DFT results

Ba2Ag2ZnO2Se2 (I4/mmm) was studied in r2SCAN, where its average partial charge on silver by Bader partitioning equals 0.25 e, its average partial charge on barium by Bader partitioning equals 1.48 e, its average partial charge on zinc by Bader partitioning equals 1.18 e, its average partial charge on oxygen by Bader partitioning equals -1.37 e and its average partial charge on selenium by Bader partitioning equals -0.96 e.

Within r2SCAN, dravite (NaMg3Al6Si6O31B3H4) is found to have an average partial charge on sodium by Bader partitioning of 0.90 e, an average partial charge on magnesium by Bader partitioning of 1.76 e, an average partial charge on aluminum by Bader partitioning of 2.61 e, an average partial charge on hydrogen by Bader partitioning of 0.58 e, an average partial charge on silicon by Bader partitioning of 3.34 e and an average partial charge on boron by Bader partitioning of 2.44 e.

Within r2SCAN, Mg6Ca6Ba (Immm, orthorhombic) is found to have an average partial charge on barium by Bader partitioning of 0.92 e, an average partial charge on calcium by Bader partitioning of 1.10 e and an average partial charge on magnesium by Bader partitioning of -1.24 e.

Within r2SCAN+rVV10, C10H18CaCl2N2O4 (P21/c, monoclinic) is found to have an average partial charge on calcium by Bader partitioning of 1.66 e, an average partial charge on carbon by Bader partitioning of 0.46 e, an average partial charge on oxygen by Bader partitioning of -1.31 e, an average partial charge on nitrogen by Bader partitioning of -1.07 e, an average partial charge on hydrogen by Bader partitioning of 0.15 e and an average partial charge on chlorine by Bader partitioning of -0.79 e.

Within r2SCAN, Ba2HfVS6 (Fm-3m) is found to have an average partial charge on barium by Bader partitioning of 1.55 e, an average partial charge on hafnium by Bader partitioning of 2.22 e, an average partial charge on vanadium by Bader partitioning of 1.66 e and an average partial charge on sulfur by Bader partitioning of -1.16 e.

RhS2O6F2 (P-1, triclinic) was studied in r2SCAN+rVV10, where its average partial charge on rhodium by Bader partitioning equals 1.27 e, its average partial charge on sulfur by Bader partitioning equals 4.07 e, its average partial charge on oxygen by Bader partitioning equals -1.33 e and its average partial charge on fluorine by Bader partitioning equals -0.72 e.

Within r2SCAN+U, Mn6SbO12 (R-3, rhombohedral) is found to have an average partial charge on manganese by Bader partitioning of 1.87 e, an average partial charge on antimony by Bader partitioning of 3.07 e and an average partial charge on oxygen by Bader partitioning of -1.19 e.

MoP2O7 (P21, monoclinic) was studied in r2SCAN+U, where its average partial charge on molybdenum by Bader partitioning equals 2.55 e, its average partial charge on phosphorus by Bader partitioning equals 3.90 e and its average partial charge on oxygen by Bader partitioning equals -1.48 e.